We ran r²SCAN on intermetallic HfPd₆Pt (No. 123) and found that its mean interband ε″ (800–2500 nm) is 42.
When C₄H₁₂Cl₂PdS₂ (No. 14) is calculated with r²SCAN+rVV10, the valence-band separation E_v1 − E_v2 is 0.00 eV.
We ran GW (G0W0@r²SCAN) on Zn₂SiO₄-III (No. 62) and found that its computed direct band gap is 5.81 eV, its spectral weight of the quasiparticle peak at the VBM is 0.79, its QP weight at the CBM is 0.85, its computed E_g^SOC is 5.81 eV and its computed E_g^dir (with SOC) is 5.81 eV. Experimentally, Zn2SiO4 (willemite, R-3) has a band gap of 5.4 eV.
We ran r²SCAN on intermetallic ZrPdGa (No. 194) and found that its Zr 4d partial density of states at the Fermi level per eV per Zr atom is 0.70, its Pd 4d partial density of states at the Fermi level per eV per Pd atom is 0.20, its Ga 4s partial density of states at the Fermi level per eV per Ga atom is 0.034 and its Ga 4p partial density of states at the Fermi level per eV per Ga atom is 0.39.